Computed values

Compound  Symmetry  Theory  Remark  Result
NiLiRb$_{2}$H$_{6}$  No. 164  r2SCAN  -  cell volume V (10 atoms) 142.1 Å³
Pt$_{9}$Y$_{2}$Ca  No. 166  r2SCAN  -  cell volume V (hexagonal axes, 36 atoms) 662.0 Å³
ZnLi$_{6}$Cl$_{8}$  No. 225  HSE06  -  cell volume V (60 atoms) 1081 Å³; volume per atom 18.01 Å³
hafnium silicon selenide  No. 129  r2SCAN+rVV10  -  cell volume V (6 atoms) 107.9 Å³; volume per atom 17.98 Å³
CdHgSeTe  No. 25  LDA  -  cell volume V 120.6 Å³; number of formula units Z 1
Au$_{2}$SrSiS$_{4}$  No. 23  r2SCAN  -  cell volume V (16 atoms) 381.4 Å³; volume per atom 23.84 Å³
Mo$_{9}$Nb$_{2}$Ta  No. 71  r2SCAN  -  cell volume V (Z = 2) 386.8 Å³
GaAuCl$_{4}$  No. 12  MACE-MPA-0+D3(BJ) (machine-learned potential)  -  cell volume V 302.6 Å³; number of formula units Z 2
In3BN3P  P3m1  r2SCAN+SOC  -  cell volume V (Z = 1) 118.5 Å³
Mn2FeCoNi12  I4/mmm  PBEsol  -  cell volume V (Z = 2) 342.0 Å³
ZrAuLi  I4mm  SevenNet-0 (machine-learned potential)  doubtful: it relaxed to a cell whose proportions differ from the given one's by over 8%  cell volume V (Z = 2) 107.6 Å³; volume per atom 17.94 Å³
ZnCd$_{3}$S$_{4}$  No. 156  HISS  -  cell volume V 189.4 Å³; number of formula units Z 1; volume per atom 23.67 Å³
La2InAl  Fm-3m  rMS-RPBEl  -  cell volume V 468.6 Å³; number of formula units Z 4
Hf4Pt4InSn3  P-43m  r2SCAN  -  cell volume V 256.6 Å³; number of formula units Z 1
pyrite-type tin dioxide  -  PBEsol  -  cell volume V 133.6 Å³; number of formula units Z 4; volume per atom 11.14 Å³
PbCsBrCl$_{2}$  No. 123  PET-OMat-S (machine-learned potential)  -  cell volume V 197.8 Å³; number of atoms in the cell 5